Calculated properties

Ca2ZnGa in Fm-3m was studied in DFT-HSE06, where its formation energy per atom equals -0.32 eV atom⁻¹.

Within DFT-r2SCAN, Zr4FeZn in P4/mcc is found to have a log-log slope of magnetic moment versus volume of 2.57 and an incompressibility K of 99.3 GPa.

In the lab, unstrained CdSe (P63mc) shows a band gap of 1.7 eV (bulk). Within DFT-PBEsol, wurtzite cadmium selenide in P63mc (-0.75% uniaxial deformation along [11-20]) is found to have a calculated bandgap of 0.52 eV.

Within DFT-HSE06, ZrTa2Fe3 in P4/mmm (alternating spin-up and spin-down (100) planes) is found to have a cell volume per atom of 16.4 Å³/atom.

BeFe2Si in Fm-3m (on the lattice of CoFe2Si) was studied in PBEsol+DMFT, where its long-time d-shell moment in the paramagnet (maximum over sites) equals 0.490 μB, its largest instantaneous d-shell magnetic moment equals 1.713 μB and its quasiparticle mass enhancement factor m*/m_b equals 1.625.

Within r2SCAN+rVV10, ZnSbCl7 in C2 is found to have a net spin moment of 0.00 μB/atom.

Within DFT-r2SCAN, Mg2In12Sn5 in C2/m is found to have a Drude plasma frequency of 5.28 eV, a r.m.s. Fermi speed of 8.44 ×10⁵ m/s, a figure of merit ρ_0λ of 15.9 ×10⁻¹⁶ Ω m², a minimum unscreened plasma frequency of 4.39 eV, a maximum plasma frequency of 6.24 eV and a ρλ along the most favorable axis of 12.6 ×10⁻¹⁶ Ω m².

A (01-13) slab of NaSbTe2 in P-3m1 was studied in r2SCAN+rVV10, where its E_surf equals 0.41 J m-2.

Within DFT-r2SCAN, Y8P4Se3 in C2/m is found to have a ρλ product along the least favorable axis of 30.7 ×10⁻¹⁶ Ω m².

The Ge–O complex (Ge_Si–O_N) in beta-silicon nitride was studied in DFT-HSE06, where its M_tot (q = +1) equals 0 μB and its M_tot (q = -1) equals 0 μB.

Within DFT-HSE06, Ni7Cu2 in C2/m (at the lattice parameters of Pd7Cu2) (remark: doubtful: the cell isn't fully relaxed) is found to have a net spin moment of 0.77 μB/atom.

Fe2Co3Al in Cmmm was studied in DFT-r2SCAN, where its average Bader volume of Fe equals 10.9 Å³, its average Bader volume of Co equals 13.7 Å³ and its average Bader volume of Al equals 5.6 Å³.

Y4CoTe in Pnma was studied in DFT-r2SCAN, where its EFG V_zz (Co) equals 5.14 ×10²¹ V/m², its cobalt electric field gradient (EFG) asymmetry parameter equals 0.88, its Co quadrupolar coupling constant C_Q (absolute value) equals 52.2 MHz, its highest pure quadrupole resonance frequency of cobalt equals 10.3 MHz, its EFG V_zz (Te) equals -11.1 ×10²¹ V/m² and its tellurium electric field gradient (EFG) asymmetry parameter equals 0.47.

Within DFT-r2SCAN, V3MoRu in C2/m is found to have a second-order elastic constant C11 of 367 GPa, a second-order elastic constant C12 of 173 GPa, a second-order elastic constant C13 of 188 GPa, a second-order elastic constant C22 of 383 GPa, a second-order elastic constant C23 of 183 GPa and a second-order elastic constant C33 of 372 GPa.

Within DFT-r2SCAN, antiperovskite Mn3RhN in Pm-3m is found to have an EFG V_zz (Mn) of -5.03 ×10²¹ V/m², a manganese electric field gradient (EFG) asymmetry parameter of 0.03, a Mn quadrupolar coupling constant C_Q (absolute value) of 40.2 MHz, a highest pure quadrupole resonance frequency of manganese of 12.0 MHz, an EFG V_zz (Rh) of 1.27 ×10²¹ V/m² and a rhodium electric field gradient (EFG) asymmetry parameter of 0.00.

The Ca vacancy (V_Ca) in tilasite (CaMg(AsO4)F) (at the chemical potential limit most favorable to the defect) was studied in r2SCAN with HSE06 band edges, where its formation energy in the -1 charge state with the Fermi level at the valence band maximum equals 5.30 eV and its formation energy in the -2 charge state with the Fermi level at the valence band maximum equals 7.63 eV.

C16H12CdN6S4 in P21/c was studied in r2SCAN+rVV10, where its second-order elastic constant C44 equals 8.6 GPa, its second-order elastic constant C55 equals 10.0 GPa, its second-order elastic constant C66 equals 6.1 GPa, its second-order elastic constant C15 equals 2.0 GPa, its second-order elastic constant C25 equals -2.2 GPa and its second-order elastic constant C35 equals 3.9 GPa.

ZrPdGa2 in Pnma was studied in DFT-r2SCAN, where its average net Bader charge per Zr atom equals 1.53 e, its average net Bader charge per Pd atom equals -0.93 e and its average net Bader charge per Ga atom equals -0.30 e.

Zr3Ni4Ge4 in Immm (+3% shear strain between [100] and [010]) was studied in DFT-PBEsol, where its calculated bandgap equals 0.00 eV.

YCuAl5 in P4/mmm was studied in SevenNet-l3i5 (machine-learned potential), where its incompressibility equals 84 GPa.

Tm on W's site in TmAcWO6 in P312 was studied in r2SCAN with HSE06 band edges, where its zero-phonon line (ZPL) for electron capture at q = -2 equals 2.97 eV, its relaxation energy for electron capture in charge state -2 equals 1.15 eV, its avg. phonon energy (e⁻ capture at q = -2) equals 37 meV, its lower bound on the Huang–Rhys factor S for electron capture in charge state -2 equals 31.4, its classical CC-diagram barrier to nonradiative electron trapping by a defect of charge -2 equals 0.71 eV and its PL band maximum ħω_max for radiative capture of a CBM electron in charge state -2 equals 1.81 eV.

Within r2SCAN+rVV10, InSe3 in P1 is found to have an E(VB) − E(VB−1) of 0.23 eV.

Within DFT-HSE06, C2H10ClN2O2P in P21 is found to have a calculated bandgap of 6.91 eV.

Within r2SCAN+U, KBaCrO4 in Pnma is found to have a net spin moment of 0.14 μB/atom.

Within r2SCAN+U, Tl2HgNpBr8 in P2/m is found to have a net spin moment of 0.25 μB/atom.

Within PET-MAD-S 1.6 (machine-learned potential), a neutral Ga-on-Mo antisite in Mo6PtGa in Pm-3 (32-atom cell, from the pure elements) is found to have a formation energy E_f of 0.71 eV.

Within r2SCAN+rVV10, a KZnF3 (100)/FeSe2 (101) stack is found to have a W_sep of 0.695 J m-2, a shortest distance across the interface of 2.55 Å and an interface dipole of 0.822 eV.

Within DFT-r2SCAN, BaSr2Ag3O6 in C2/m is found to have an a-axis lattice constant of 9.186 Å, a b lattice parameter of 5.976 Å, a unit cell dimension c of 6.887 Å, a ρ of 6.546 g/cm³, a mean distance to the closest neighbouring atom of 2.249 Å and a cell angle beta (conventional cell) of 100.7 degrees.

AlClI2 in P1 was studied in r2SCAN+D3(BJ), where its ω_max(Γ) of the simulation cell equals 361.7 cm⁻¹.

Zr3NiCu2Al3 in P-62m was studied in DFT-r2SCAN (remark: metallic, and in good metals electrons carry most of the heat), where its Wiedemann–Franz estimate of κ_e at T = 300 K equals 13 W/(m K), its ratio of bulk to shear moduli (K/G) equals 1.75, its P-wave velocity V_P equals 6.27 km s⁻¹, its transverse speed of sound equals 3.57 km s⁻¹, its Debye velocity equals 3.97 km s⁻¹, its Debye characteristic temperature equals 466 K and its κ_L,min equals 1.2 W/(m K).

Y2Ni2Cu3 in C2/m was studied in DFT-r2SCAN, where its unscreened Drude plasma energy equals 4.03 eV, its lowest unscreened intraband plasma energy over electric-field directions equals 2.73 eV, its lowest plasmon frequency equals 12.40 eV, its localised surface plasmon Q factor (−ε_1/ε_2) for 633 nm light equals 0.28, its solar absorptance α_s (opaque) equals 37 % and its daylight transmittance of a 10 nm film equals 25 %.

A substitutional Sn impurity at the In site (Sn_In) in CuHg2InS4 in Pmn21 was studied in DFT-HSE06, where its (+1/0) donor level above the valence band equals 0.72 eV and its donor ionization energy (+1/0) equals 0.00 eV.